Calculated properties

C$_{13}$H$_{9}$IN$_{2}$O$_{6}$ [P-1, no. 2]; r2SCAN+rVV10; electric field gradient V$_{zz}$ at I 121 ×10²¹ V/m²; η$_{Q}$(I) 0.11; I quadrupolar coupling magnitude 2010 MHz; position of the highest-frequency peak in the iodine NQR spectrum 602 MHz
Y3GeS2 [P-3m1]; r2SCAN; average volume per atom 22.8 Å^3/atom